formula & symmetry & theory & remark & result \\
\hline
Ba$_2$MgSe$_5$Zr & Cmc2$_1$, #36 & r²SCAN+rVV10 & - & heat capacity at constant volume (50 K) 93.6 J/(mol K); heat capacity at constant volume (100 K) 164.7 J/(mol K); heat capacity at constant volume (200 K) 204.3 J/(mol K); heat capacity at constant volume (298 K) 215.1 J/(mol K); heat capacity at constant volume (600 K) 222.3 J/(mol K); heat capacity at constant volume (1000 K) 223.2 J/(mol K) \\
Al$_5$CrLa & P4/mmm, #123 & r2SCAN meta-GGA & - & E$_{hull}$ 193 meV per atom; cohesive energy (E$_{coh}$) 3.80 eV atom⁻¹; Fermi-level density of states 0.41 per eV per atom; bare Sommerfeld coefficient 6.79 mJ/(mol K²); D$_{calc}$ 3.82 g/cm^3 \\
wurtz-stannite CdGeLi$_2$O$_4$ & - & r2SCAN meta-GGA & - & vibrational entropy at 50 K 12.0 J/(mol K); vibrational entropy at 100 K 37.6 J/(mol K); vibrational entropy at 200 K 94.4 J/(mol K); vibrational entropy at 298 K 147.2 J/(mol K); vibrational entropy at 600 K 264.0 J/(mol K); vibrational entropy at 1000 K 360.8 J/(mol K) \\
Ba5SrTe6 & C2/m & r²SCAN+rVV10 & - & heat capacity at constant volume (50 K) 187 J/(mol K); heat capacity at constant volume (100 K) 263 J/(mol K); heat capacity at constant volume (200 K) 289 J/(mol K); heat capacity at constant volume (298 K) 295 J/(mol K); heat capacity at constant volume (600 K) 299 J/(mol K); heat capacity at constant volume (1000 K) 299 J/(mol K) \\
HfVMn & Amm2 & r2SCAN meta-GGA & - & E$_{hull}$ 58 meV per atom; cohesive energy (E$_{coh}$) 4.88 eV atom⁻¹; Fermi-level density of states 0.92 per eV per atom; bare Sommerfeld coefficient 6.48 mJ/(mol K²); D$_{calc}$ 9.95 g/cm^3; formation energy E$_f$ calculated with spin–orbit coupling (SOC) -0.135 eV atom⁻¹ \\
Cu$_3$Sb alloyed with Bi at 1 of 6 Sb positions & - & r2SCAN meta-GGA & - & excess volume relative to the pure elements -10.7 %; enthalpy of formation 0.120 eV/atom; energy relative to the lowest-energy decomposition products 0.12 eV/atom \\
HfN$_4$Ti$_3$ & Pmmm, #47 & DFT (PBEsol) & - & wavenumber of the lowest-lying optical phonon at the Brillouin zone centre (negative if imaginary) 155.0 cm⁻¹; linear CTE α$_{avg}$ (300 K) 6.434 10⁻⁶/K; thermodynamic Grüneisen parameter γ$_{th}$ at 300 K 1.744; C$_p$ at 300 K 153.52 J/(mol K); entropy S at T = 298.15 K 136.48 J/(mol K) \\
Ge$_3$Nb$_4$W & I4/mcm, #140 & r2SCAN meta-GGA & - & E$_{hull}$ 3 meV per atom; cohesive energy (E$_{coh}$) 6.11 eV atom⁻¹; Fermi-level density of states 0.58 per eV per atom; bare Sommerfeld coefficient 10.96 mJ/(mol K²); D$_{calc}$ 9.84 g/cm^3; formation energy E$_f$ calculated with spin–orbit coupling (SOC) -0.445 eV atom⁻¹ \\
amorphous Hf70La30 oxynitride with 31% N & - & r²SCAN+rVV10 & a learned potential made the glass & vibrational entropy S$_{vib}$ at 300 K 2.73 k_B per atom; E$_{ZPE}$ 61.8 meV per atom \\
As$_4$Ca$_3$Cu$_2$Ni$_2$ & P$\bar{3}$m1, #164 & r2SCAN meta-GGA & - & E$_{hull}$ 37 meV per atom; cohesive energy (E$_{coh}$) 3.97 eV atom⁻¹; Fermi-level density of states 0.36 per eV per atom; bare Sommerfeld coefficient 9.2 mJ/(mol K²); D$_{calc}$ 5.28 g/cm^3 \\
InS9 & R-3 & r²SCAN, harmonic, at constant volume & - & molar heat capacity at constant volume at 298 K (harmonic, r²SCAN) 222 J/(mol K) \\
germanium-arsenic-tellurium-selenium glass (25 at.% Ge, 14 at.% As, 33 at.% Te and 28 at.% Se) & - & r²SCAN+rVV10 & a learned potential made the glass & vibrational entropy S$_{vib}$ at 300 K 5.22 k_B per atom; E$_{ZPE}$ 24.4 meV per atom \\